* C$_{15}$H$_{13}$Br$_{2}$ClN$_{2}$O$_{3}$ (space group #2): r²SCAN+rVV10 electron effective mass at 19° from the c axis 1.3 mₑ, electron effective mass m* along a direction tilted 20° from the reciprocal axis b* 7.6 mₑ, conduction-band effective mass 7° off the bc-plane normal 45 mₑ
* MgHfF$_{6}$ (space group #148): r2SCAN effective mass of electrons in the (001) plane 15 mₑ, c-axis electron effective mass 11 mₑ
* Zn$_{3}$Mn$_{2}$Ta$_{4}$O$_{16}$ (space group #1): r²SCAN+U conduction-band effective mass along the bc-plane normal 4.4 mₑ
* CrTiVO$_{6}$ (space group #102): r²SCAN+U effective mass of electrons in the (001) plane 2.1 mₑ, c-axis electron effective mass 1.5 mₑ
* descloizite (PbZnVO$_{4}$(OH)): r2SCAN electron effective mass along [010] 3.3 mₑ, electron effective mass along the a axis 4.9 mₑ, c-axis electron effective mass 19 mₑ
* KCu$_{2}$TeCl$_{8}$ (space group #2): r²SCAN+rVV10 electron effective mass along [10−1] 2.4 mₑ, effective electron mass along a direction 13° from [010] 33 mₑ
* Hg$_{3}$BeSe$_{4}$ (space group #121): r²SCAN+rVV10 effective mass of electrons in the (001) plane 0.044 mₑ, c-axis electron effective mass 0.066 mₑ
* PaICl$_{6}$ (space group #2): r²SCAN+rVV10 electron effective mass m$_{e}$* at 5° to [1−10] 2.1 mₑ, electron effective mass at 2° from the c axis 28 mₑ